Pd4CuSi3 (P4/mmm, no. 123) by PBEsol -> density of states within about 0.2 eV of the Fermi energy 0.366 states/eV per atom
YNiCu, (110)-oriented film, film thickness ~9 Å, plane indexed on the ordered lattice, Zn replacing the outermost Cu atoms by r2SCAN -> density of states within about 0.2 eV of the Fermi energy 0.657 states/eV per atom
ZrPd2Mg (Fm-3m, no. 225) by HSE12 -> density of states within about 0.2 eV of the Fermi energy 0.489 states/eV per atom
Nb5Au (Cmmm) by vdW-DF3-opt1 -> density of states within about 0.2 eV of the Fermi energy 0.926 states/eV per atom